{"formula": "Pd₂SbTe₃", "sg": "P-3m1", "xc": "r2SCAN meta-GGA", "permittivity at 633 nm (ε1)": -16, "permittivity at 633 nm (ε2)": 21}
{"formula": "In₃CuZr₂", "sg": "Cm", "xc": "r2SCAN meta-GGA", "permittivity at 633 nm (ε1)": 5.6, "permittivity at 633 nm (ε2)": 17}